Computed values

Formula	Space group	Case	Method	HSE06+G0W0 band gap with spin-orbit coupling [eV]	Conduction-band-edge exchange splitting ΔEex (G₀W₀/HSE06 + SOC) [eV]	Offset of the lowest unoccupied d level above the conduction band edge from HSE06-based G₀W₀ including spin-orbit coupling [eV]
CrMoO3	R3c	start: HSE06	spin-polarised G0W0 from HSE06 (with PBEsol+U's spin-orbit coupling added)	2.60	0.85	0.00